formula; symmetry; case; functional; remark; result
SrAgScTe₃; Cmcm, #63; -; r2SCAN+rVV10; -; "shear modulus 19.9 GPa; Young's modulus E 51.8 GPa; lateral contraction ratio ν 0.31; theoretical density 5.99 g/cm3; bulk modulus (K) 44.3 GPa; universal anisotropy index A^U 1.9"
Co2CrTe6; R3; -; r²SCAN; -; "plasma frequency 1.52 eV; root-mean-square Fermi velocity 1.95 ×10⁵ m/s; λ × ρ_0 47.8 ×10⁻¹⁶ Ω m²; lowest Drude plasma frequency 1.44 eV; ħω_p (max) 1.68 eV; ρ_0λ along the best axis 37.2 ×10⁻¹⁶ Ω m²"
amorphous In₀.₇₇Si₀.₁₇Ge₀.₀₆O₁.₆₁; -; -; r2SCAN+rVV10; a learned potential made the glass; "vibrational specific heat (harmonic, T = 500 K) 0.467 J/(g K); vibrational specific heat (harmonic, T = 600 K) 0.484 J/(g K)"
AlN (aluminium nitride); R3m, #160; -; r²SCAN; signs depend on the cell's orientation; Pockels coefficient r33 -1.60 pm/V
Sr2PtCuP2; P-6m2; -; r²SCAN; -; "volume-normalised absorption cross-section of a small spherical particle in water over 400–700 nm 19 μm²/μm³; volume-normalised absorption cross-section of a small spherical particle in water over 700–1350 nm 6.7 μm²/μm³"
Na₂Li₂TiSe₄; I4̄2m, #121; -; r2SCAN+rVV10; -; "average QTAIM charge of Na 0.86 e; average QTAIM charge of Li 0.88 e; average QTAIM charge of Ti 1.67 e; average QTAIM charge of Se -1.29 e"
WMoTe₂S₂; P6̄m2, #187; temperature: 600 K; r2SCAN+rVV10; -; "median mean free path Λ of thermal energy carriers 84 nm; median heat-carrier speed 2.5 km/s; median τ_ph (heat carriers) 24 ps"
CaAuGaAl; Amm2, #38; -; r²SCAN; -; "L* value 80; color coordinate a* 1; b* value -1; CIELAB chroma C* 1"
NbVO₄; P2₁/c, #14; -; r2SCAN+U and HSE06; -; ω_LO,max 833 cm-1
CaZrAs; I4/mmm, #139; -; r²SCAN; -; "L* value 66; color coordinate a* -2; b* value 6; CIELAB chroma C* 7"
bixbyite indium sesquioxide; -; Mgᵢ diffusion, charge state +2; HSE; -; three-dimensional migration energy 1.06 eV
Y₄Ga₂O; I4/mmm, #139; -; r²SCAN; -; "imaginary part of the interband dielectric function averaged over 800–2500 nm 31.1; ⟨σ_abs⟩/V over the 700–1350 nm band for a small sphere in H₂O 5.6 μm² per μm³; ⟨σ_abs⟩/V over the 400–700 nm band for a small sphere in H₂O 22.2 μm² per μm³"
HfTiSi₂; P2₁/m, #11; -; r²SCAN; -; "Hf 5d orbital occupancy per atom 3.4; mean energy of the filled hafnium 5d states measured from the Fermi level -2.80 eV; Ti 3d orbital occupancy per atom 3.0; mean energy of the filled titanium 3d states measured from the Fermi level -1.96 eV; Si 3p orbital occupancy per atom 2.9; mean energy of the filled silicon 3p states measured from the Fermi level -4.05 eV"
KH; Fm-3m; Cd on K's site; r2SCAN with HSE06 band edges; further charges may be stable; "ε(1+/1−) − E_v 2.97 eV; E_c − ε(1+/1−) 1.53 eV"
SrYCuTeS2; Cmcm; -; r2SCAN+rVV10; -; "effective mass of electrons along the crystallographic a axis 0.36 mₑ; electron m* (∥ c) 1.1 mₑ; electron effective mass along the b axis 2.2 mₑ"
C13H12O2S2; P-1; -; r2SCAN+rVV10; -; "S 3p orbital occupancy per atom 2.7; centroid of the occupied S 3p PDOS (E_VBM = 0) -5.04 eV"
Ba₄NiOs₂O₁₂; R3̄m, #166; -; r2SCAN+U; -; net spin moment 0.21 μ_B/atom
AgAuCdGeTe₄; I4̄, #82; -; GGA-PBEsol; -; min. optical phonon freq. at Γ (imag. as negative) 21.25 cm-1
Hf₂TiTe₆; -; neutral Ti_Te center (next to 3 Hf) in a sheet, 27-site supercell; r²SCAN; -; "thickness excluding van der Waals radii 3.641 Å; mean radial shift ⟨Δr⟩ of the defect's first neighbours (negative if inward) 0.249 Å; greatest distance moved by any host atom 0.443 Å"
TiWAlC; P-6m2; neutral W-on-Ti antisite, 32-atom cell; GGA-PBEsol; -; N(E) within ~0.4 eV of E_F 0.451 states/eV per atom
PdCuO₂; R3̄m, #166; -; HSE; doubtful: the run may have ended in a false, metastable or unconverged electronic or spin state; min. optical phonon freq. at Γ (imag. as negative) -507.3 cm-1
YCr₂B₆; Immm, #71; -; r²SCAN; -; "pressure coefficient dν/dP of the highest optical mode at Γ 6.06 cm⁻¹ per GPa; Grüneisen parameter γ of the highest Γ-point mode 1.34; pressure-induced shift rate of the highest-frequency Raman peak 5.55 cm⁻¹ per GPa; minimum Grüneisen parameter of zone-center modes above 50 cm⁻¹ 0.52; hydrostatic bulk modulus 202 GPa; highest zone-centre vibrational wavenumber excluding the longitudinal-optical (LO) shift 912 cm-1"
LaSiF₇; P2₁/c, #14; -; r²SCAN; -; computed band gap 7.10 eV
Y-124 (Y-124); -; -; r2SCAN+rVV10; -; formation enthalpy -1.95 eV atom⁻¹
Cs₃Bi₅O₉; P31m, #157; -; r2SCAN+rVV10; -; V/N 28.9 Å3/atom
Ce₅AcN₆; C2/m, #12; -; r²SCAN; -; electronic density of states at the Fermi level N(E_F) 0.90 per eV per atom
Ca₅RhPd₄(101) surface; P4/mmm, #123; 10.3 Å thin film; GGA-PBEsol; -; N(E) within ~0.2 eV of E_F 0.424 states/eV per atom
C16H6F10N2; P-1; -; r2SCAN+rVV10; -; "electron effective mass along an axis tilted 12 degrees from [110] 4.6 mₑ; effective electron mass at 23° to the a direction 22 mₑ"
Ir₃Pd₃Ge₂Si; P6̄, #174; -; GGA-PBEsol; -; B_0 219 GPa
Ca₂InRuO₆; P2₁/c, #14; -; r²SCAN; -; "bulk/shear modulus ratio 2.15; speed of longitudinal sound waves 7.03 km/s; transverse wave speed c_T 3.77 km/s; average speed of sound 4.21 km/s; Debye temperature (Θ_D) 545 K; minimum phonon thermal conductivity 1.5 W m-1 K-1"
La₃IrSn(001) surface; Pnma, #62; -; r²SCAN; -; vacuum work function 2.42 eV
Sr₂SnSeS₃; Ama2, #40; valence-band holes; HSE06+SOC; -; "highest power factor normalised by the relaxation time at room temperature 7.1 ×10¹⁰ W/(m K² s); highest power factor normalised by the relaxation time at 600 K 13 ×10¹⁰ W/(m K² s); highest power factor normalised by the relaxation time at 900 K 15 ×10¹⁰ W/(m K² s)"